Calculated properties

With r2SCAN+rVV10, we obtain for thallium(I) selenate in Pnma, orthorhombic a volume of the conventional unit cell (28 atoms) of 506.5 Å³ and a volume per atom of 18.09 Å³. With DFT-PBE, we obtain for lanthanum tetraboride in P4/mbm, tetragonal a volume of the conventional unit cell (20 atoms) of 223.6 Å³. With PET-MAD-S 1.6 (machine-learned potential), we obtain for Ag2BaAs2 in I4/mmm, tetragonal a volume of the conventional unit cell of 234.7 Å³ and a number of formula units Z of 2. With PBEsol+U, we obtain for rutile TiO2 in P42/mnm a volume of the conventional unit cell (6 atoms) of 63.26 Å³ and a volume per atom of 10.54 Å³.